Bi2ZnF12 (P-1) was studied in r²SCAN+rVV10, where its E_hull equals 0.0 meV per atom, its cohesive energy equals 3.31 eV atom⁻¹, its mass density equals 5.93 g/cc and its formation energy per atom including spin-orbit coupling equals -2.075 eV atom⁻¹.
Within HSE06 + spin-orbit coupling, delafossite-type CuTaN2 is found to have a σ/τ at zero doping and T = 900 K of 0.0015 ×10¹⁸ per Ω m s.
NbNi15Cu4 (P4/mmm) was studied in DFT-r2SCAN, where its electric field gradient V_zz at Nb equals -0.32 ×10²¹ V/m², its electric field gradient asymmetry η at the niobium nucleus equals 0.00, its unsigned quadrupole coupling constant (QCC) of Nb equals 2.44 MHz and its position of the highest-frequency peak in the niobium NQR spectrum equals 0.406 MHz.
Within DFT-r2SCAN, spinel CoRh2S4(311) (Rh-terminated, with 3 S beneath) is found to have a workfunction of 5.04 eV.
Within r²SCAN+rVV10 with HSE06 band edges, 1L-WTeSe/1L-PdSe2 is found to have an E_c(top layer) - E_c(bottom layer) of -0.243 eV.
CoRh3Sb4 (Pm) was studied in DFT-r2SCAN, where its formation energy per atom equals -0.38 eV atom⁻¹.
RbK2P(110) (Fm-3m) (14.0 Å thick) was studied in HISS, where its surface electron affinity χ equals 1.78 eV.
Within LDA (VWN), the (001) surface of W2Mo (Cmcm) (11.1 Å film) (remark: doubtful) is found to have a mean density of states in a window of roughly ±0.2 eV centred on E_F of 0.737 states/eV per atom.
TlCd3O4 (Pmn21) was studied in DFT-r2SCAN, where its DOS at the Fermi level (SOC included) equals 0.23 per eV per atom.
Rb3AcTa2O8 (P-3m1) was studied in DFT-r2SCAN, where its density of states effective mass for electrons equals 0.50 m₀, its conduction band effective density of states N_c at room temperature equals 8.8e+18 cm^-3, its CB1–CB2 separation equals 0.73 eV, its effective mass of holes equals 8.2 m₀, its hole DOS effective mass equals 13 m₀ and its effective DOS N_v (T = 300 K) equals 1.2e+21 cm^-3.
Within DFT-r2SCAN, LuCu2O4 (C2/c) is found to have a relative change in cell parameter a (%) for a relative volume change of 1% of 0.40, an axial strain ε_b (%) at a volume strain of 1% of 0.20 and a % change in c per 1% change in cell volume of 0.36.
Within DFT-r2SCAN, ScPtAg (Cmcm) is found to have a N(E_F) of 0.47 per eV per atom.